Q: What does r2SCAN give for the (001) facet of Zr-Pd-Zn compound Zr8Pd3Zn (space group P4/mmm) (terminated by a half layer of Pd over Zr, Zr, Pd, Zr, Zr and Zn)?
A: The vacuum work function is 4.28 eV.

Task: estimate the r2SCAN result for the lanthanum palladium platinum phosphide La2PdPt3P4 (space group P-4m2).
Answer: shortest Pt–P bond length 2.42 Å, shortest Pd–P bond length 2.52 Å and shortest La–P bond length 3.21 Å

Q: What does r2SCAN give for BaAlGe5O2N7 (space group P1)?
A: The ρ_calc is 4.89 g/cm^3, the decomposition energy ΔE_d (compound minus competing phases) is 52 meV per atom and the cohesive energy is 4.91 eV per atom.

Q: What does r2SCAN give for the sodium iridium oxide Na6IrO6 (space group R-3)?
A: The Néel point is 66 K, the magnetic transition temperature (MFA) is 91 K, the Curie–Weiss θ is -98 K, the spin-wave bandwidth is 16 meV, the maximum spin-wave velocity is 8.6 km s⁻¹ and the minimum spin-wave velocity is 6.4 km s⁻¹.

Q: What does optB86b-vdW give for the cesium sodium bromide CsNa8Br (space group P4mm)?
A: The volume per atom is 38.1 Å^3/atom.

Task: estimate the r2SCAN result for the yttrium titanium oxide Y2TiO5 (space group P21/c) (no spin).
Answer: volume per atom 12.3 Å^3/atom

Task: estimate the r2SCAN result for the potassium gold antimonide K2AuSb (space group Cmcm).
Answer: bulk modulus 19 GPa

Task: estimate the HSEsol result for GaAl4BSb6 (space group P3m1).
Answer: calculated direct band gap 0.219 eV

Task: estimate the HSE06 result for the cesium mercury palladium fluoride CsHgPd2F8 (space group P-1).
Answer: calculated E_gap 0.73 eV

Task: estimate the r2SCAN result for the (001) facet of CsHgSbSe3 (space group Cmc21) (remark: may be polar).
Answer: surface energy 0.51 J m-2

Task: estimate the r2SCAN result for NbRuB (space group P-62m).
Answer: magnetic polarization J 0.038 T and spin polarisation at the Fermi level 8 %

Q: What does PBEsol give for Ga3B2P5 (space group R3m)?
A: The lowest zone-center optical phonon frequency (negative if imaginary) is 63.76 cm-1.

Task: estimate the r2SCAN result for Cu8Sb (space group I4/mmm).
Answer: absorption cross section per particle volume (C_abs/V) for a small sphere immersed in water, 400 to 700 nm 22 μm²/μm³ and absorption cross section per particle volume (C_abs/V) for a small sphere immersed in water, 700 to 1350 nm 2.4 μm²/μm³

Q: What does r2SCAN give for the (001) facet of bismuth niobium rhenium oxide BiNbReO6 (space group P-1)?
A: The surface energy is 0.61 J m-2.

Q: What does PBEsol give for Ga2SiSe (space group I-42d) (+0.5% biaxial strain in the (100) plane)?
A: The lowest zone-center optical phonon frequency (negative if imaginary) is 67.29 cm-1.

Task: estimate the r²SCAN+rVV10 result for Cs2Ga2As2O (space group C2/m).
Answer: effective mass of holes in the b direction 0.76 mₑ, m_h at 18° to the (100) plane normal 2.3 mₑ and hole effective mass at 18° from the c axis 5.3 mₑ